Simulation summary

Q: What does DFT (r2SCAN) give for Al5NbTi2 (space group No. 139)?
A: The bulk modulus is 127 GPa.

Q: What does DFT (r2SCAN) give for CsCl-type InRh?
A: The square root of the per-axis mean-square displacement (MSD) of Rh at 298 K is 0.077 Å and the square root of the per-axis mean-square displacement (MSD) of In at 298 K is 0.070 Å.

Task: estimate the r²SCAN with HSE06 band edges result for an O interstitial in YOF (space group No. 14) (in the growth regime where the defect forms most readily).
Answer: formation energy at the VBM for charge state +2 0.84 eV, formation energy at the VBM for charge state +1 1.38 eV, formation energy at the VBM for charge state 0 2.23 eV, formation energy at the VBM for charge state -1 4.61 eV and formation energy at the VBM for charge state -2 6.72 eV

Q: What does DFT (r2SCAN) give for Fe on the Mo site in AlMoW2 (space group No. 40) (1 out of 8)?
A: The average DOS within approximately ±0.4 eV of the Fermi level is 0.455 states/eV per atom.

Task: estimate the Meep, on r²SCAN+rVV10 with the gap of HSE06 result for CdMgSe2 (space group No. 33).
Answer: metalens zone efficiency at 633 nm 49.4 %

Task: estimate the DFT (r2SCAN) result for Pd5Sr6 (space group No. 71).
Answer: interband contribution to ε_2 at 0.5 eV 53, interband contribution to ε_2 at 0.75 eV 48, interband contribution to ε_2 at 1 eV 26, interband contribution to ε_2 at 1.25 eV 25, interband contribution to ε_2 at 1.5 eV 23 and interband contribution to ε_2 at 2 eV 12

Task: estimate the DFT (r2SCAN) result for InCuSeS (space group No. 160).
Answer: elastic shear modulus 20.6 GPa, E-modulus 55.9 GPa, lateral contraction ratio ν 0.36, density 5.22 g/cm³, bulk modulus 64.4 GPa and universal anisotropy factor A_U 1.5

Task: estimate the DFT (r2SCAN) result for IrNi3Ge4 (space group No. 6).
Answer: ΔH_f -0.29 eV/atom

Task: estimate the DFT (r2SCAN) result for BaCaAl2 (space group Cmcm).
Answer: ΔH_f -0.24 eV/atom

Q: What does DFT (r2SCAN) give for Y2PS (space group No. 166)?
A: The L* (CIELAB colour) is 41, the CIELAB a* (+ red, − green) is -10, the CIELAB yellow-blue coordinate b* is -23 and the chroma in the CIE L*a*b* colour space is 25.

Q: What does DFT (r2SCAN) give for MnV4Se8 (space group F-43m)?
A: The Curie temperature is 538 K, the mean-field transition temperature T_MF is 1110 K, the Curie–Weiss temperature is 596 K, the magnon bandwidth is 494 meV, the spin wave stiffness D is 394 meV Å² and the micromagnetic exchange stiffness is 6.3 pJ/m.

Task: estimate the r²SCAN+rVV10 shifted to the HSE06 gap result for Zr3BrCl7 (space group No. 156).
Answer: calculated absorption threshold measured from the band-gap energy 0.02 eV, threshold energy for direct absorption of 10 per micrometer 1.82 eV, α_direct at λ = 589 nm 1.6 per μm and ideal solar conversion efficiency of a 0.5 micron thick PV cell without phonon-assisted absorption 26.1 %

Q: What does hybrid DFT (HSE06) give for Cs3SbBr2F6 (space group No. 12)?
A: The calculated energy gap is 3.84 eV.

Q: What does DFT (r2SCAN) give for Cu4PbCaO6 (space group No. 11)?
A: The cell parameter along the b axis is 10.37 Å, the lattice constant c is 8.075 Å, the density is 6.275 g/cm³, the average nearest-neighbor distance is 1.938 Å and the conventional-cell β is 90.38 °.

Q: What does WC give for Ga3BN3P (space group Cm) (at 9 GPa)?
A: The average DOS within approximately ±0.2 eV of the Fermi level is 0.029 states/eV per atom.

Q: What does r²SCAN+rVV10 give for BaLiCsI4 (space group No. 11)?
A: The mean Bader atomic volume of cesium is 41.5 Å³, the mean Bader atomic volume of lithium is 3.8 Å³, the mean Bader atomic volume of barium is 29.5 Å³ and the mean Bader atomic volume of iodine is 55.7 Å³.

Task: estimate the DFT (r2SCAN) result for YZnAsO (space group P4/nmm).
Answer: ratio of bulk to shear moduli (K/G) 2.13, P-wave velocity V_P 4.77 km/s, transverse sound velocity 2.56 km/s, average sound velocity 2.86 km/s, Debye temperature 330 K and lower limit of lattice thermal conductivity 0.83 W/(m K)

Q: What does DFT (PBEsol) give for MnCo4Fe (space group No. 191)?
A: The magnetic moment is 1.87 μB per atom.

Q: What does DFT (r2SCAN) give for a C15b Ni4MgLa(100) slab?
A: The E_surf is 1.41 J m⁻².

Task: estimate the DFT (r2SCAN) result for Al2H3P3O9 (space group No. 176) (absolute temperature 600 K).
Answer: 100 × F_cubic/F_harmonic at classical thermal displacements 19, percent of heat-carrying phonon scattering due to four-phonon processes 31 and percentage of κ_lat carried by phonon coherences 23

Q: What does DFT (r2SCAN) give for amorphous Zr–Al–N (50 at.% Zr, 19 at.% Al and 31 at.% N) (remark: a learned potential made the glass; not converged)?
A: The 300 K thermopower is 0.7 μV K⁻¹.

Task: estimate the DD-RSH-CAM result for S vacancy in Ba2ZrS4 (space group I4/mmm) (site 4e at 0 0 0.16) (remark: further charges may be stable; The perfect crystal gains by a distortion that a defect or a carrier set off in another calculation, so it is probably unstable at 0 K, and these numbers are for the undistorted form).
Answer: charge-state transition level (+2/+1) referenced to the VBM 1.71 eV, charge-state transition level (+2/+1) under the CBM 0.01 eV, charge-state transition level (+1/0) referenced to the VBM 1.72 eV and charge-state transition level (+1/0) under the CBM 0.00 eV

Task: estimate the r²SCAN+SOC result for holes in BaSF (space group C2/m).
Answer: maximum PF/τ at 300 K 18 ×10¹⁰ W/(m K² s), maximum PF/τ at 600 K 25 ×10¹⁰ W/(m K² s) and maximum PF/τ at 900 K 26 ×10¹⁰ W/(m K² s)

Q: What does PET-MAD-S 1.6 (machine-learned potential) give for CdGaSbTe (space group R3m)?
A: The frequency of the lowest Γ-point optical mode (negative values denote imaginary frequencies) is 38.18 cm^-1, the mean phonon thermal conductivity κ_ph at a temperature of 300 K is 7.760 W/(m K), the lattice thermal conductivity κ_⊥ (normal to c) at 300 K is 8.103 W/(m K), the c-axis phonon thermal conductivity κ_ph at T = 300 K is 7.075 W/(m K) and the direction-averaged lattice contribution to the thermal conductivity at 300 K with every element isotopically pure is 7.931 W/(m K).

Task: estimate the PBEsol+SOC result for Ge5Te6 (space group No. 166).
Answer: temperature coefficient of resistivity at 300 K 0.34 % per K, electrical resistivity at 77 K 13 μΩ cm, 8 nm wire resistivity at 300 K along the best of three axes 77 μΩ cm, current-weighted electron mean free path at 300 K 3.6 nm, Drude scattering time τ at 300 K 6.2 fs and Wiedemann–Franz electronic thermal conductivity at 300 K 12 W/(m K)

Task: estimate the WC result for ZrO2 (space group P42/nmc) (+1.5% shear strain between [001] and [110]).
Answer: strain-induced change in total energy 0.367 meV per atom and shear stress 0.686 GPa

Task: estimate the DFT (r2SCAN) result for Ir2CaSi (space group No. 141).
Answer: magnetic moment 0.03 μB per atom

Q: What does DFT (r2SCAN) give for NbAg3Te2Se2 (space group No. 35) (remark: signs depend on the cell's orientation)?
A: The SHG coefficient d31 is -13.2 pm/V, the SHG coefficient d33 is 10.1 pm/V and the SHG coefficient d32 is 2.48 pm/V.

Q: What does r²SCAN+U give for Cr3MnO8 (space group No. 36)?
A: The ΔH_f is -1.90 eV/atom.

Task: estimate the mTASK result for K on the Sr site in WCa2SrN4 (space group No. 31) (1 out of 4).
Answer: net spin magnetic moment per cell 1 μ_B and largest atomic spin magnetic moment 0.230 μ_B

Task: estimate the DFT (r2SCAN) result for Nb2CuO6 (space group No. 5) (absolute temperature 300 K).
Answer: median phonon mean free path for heat conduction 7.4 nm, median heat-carrier speed 2.9 km/s and median lifetime of the phonons responsible for heat conduction 2.5 ps

Q: What does DFT (r2SCAN) give for AlMg2Sc3 (space group No. 164)?
A: The mean imaginary part of the interband dielectric function from 800 to 2500 nm is 19.